Calculated properties

We ran r²SCAN on ZnInGeN3 in Cc and found that its cell volume (24 atoms) is 303.6 Å³ and its volume per atom is 12.65 Å³.

We ran r2SCAN+U on MnVO3(AsO4) in P1 and found that its cell volume (Z = 1) is 119.8 Å³.

When MgAu5Al in P4/mmm is calculated with PET-OMat-S (machine-learned potential), the cell volume is 127.4 Å³, the number of formula units Z is 1 and the volume per atom is 18.20 Å³.

When Sc3InN4 in C2/m is calculated with PET-OMat-S (machine-learned potential), the cell volume V is 190.4 Å³ and the number of formula units Z is 2.

When Li2MgTiO4 in I-4m2 is calculated with GGA-PBEsol, the unit-cell volume is 141.4 Å³ and the number of formula units Z is 2.

When TiZn4 in Imma is calculated with r²SCAN, the unit cell volume is 291.4 Å³ and the number of atoms in the cell is 20.

When BP in P-6m2 is calculated with LDA, the unit cell volume is 62.31 Å³, the number of formula units Z is 2 and the volume per atom is 15.58 Å³.

When rock-salt PbTe in Fm-3m is calculated with GGA-PBE, the cell volume V is 285.3 Å³ and the number of formula units Z is 4.

When LiCoCu2 in P-6m2 is calculated with r²SCAN, the unit cell volume is 46.52 Å³, the number of formula units Z is 1 and the volume per atom is 11.63 Å³.

When Ga4Se3S in P6_3mc is calculated with HSE06+D3(BJ), the unit cell volume is 366.5 Å³ and the number of formula units Z is 2.

When Hf2FeIn in P4/mmm is calculated with PET-OMat-S (machine-learned potential), the cell volume (4 atoms) is 75.29 Å³ and the volume per atom is 18.82 Å³.

We ran HSE06 on Hf2PtNiGe2 in Cm and found that its volume of the unit cell is 212.8 Å³ and its number of atoms in the cell is 12.

When KInSe in Cmcm is calculated with HISS, the unit cell volume (Z = 4) is 375.8 Å³.

We ran GGA-PBEsol on body-centered cubic Ti and found that its unit-cell volume (2 atoms) is 32.96 Å³.

When Na2AgCl3 in I4/mmm is calculated with GGA-PBEsol, the cell volume is 253.5 Å³ and the number of formula units Z is 2.

When Mn3NiAl4 in C2/m is calculated with GGA-PBEsol, the cell volume V is 391.0 Å³ and the number of formula units Z is 4.

When Sn5Te6 in R-3m is calculated with rev-vdW-DF2, the volume of the unit cell (hexagonal axes, Z = 3) is 1061 Å³.

We ran MACE-MPA-0 (machine-learned potential) on V2MoCr in F-43m and found that its cell volume V is 215.7 Å³ and its number of atoms in the cell is 16.

We ran GGA-PBEsol on Sr4SnTe5 in I4/mmm and found that its unit cell volume is 703.3 Å³ and its number of formula units Z is 2.

We ran MACE-MPA-0 (machine-learned potential) on SnGeO4 in P2 and found that its unit cell volume is 292.7 Å³ and its number of formula units Z is 3.

When Tc2As3 in P-1 is calculated with r²SCAN, the volume of the unit cell (Z = 4) is 330.8 Å³ and the volume per atom is 16.54 Å³.

When TaRu5Si4 in P4/mmm is calculated with r²SCAN, the volume of the unit cell is 130.0 Å³, the number of formula units Z is 1 and the volume per atom is 13.00 Å³.

We ran CHGNet 0.3.0 (machine-learned potential) on WTeMoO9 in P3m1 and found that its cell volume V (12 atoms) is 170.5 Å³.

We ran r²SCAN on Ti4RuGe in Cmc2_1 and found that its unit-cell volume is 385.2 Å³ and its number of formula units Z is 4.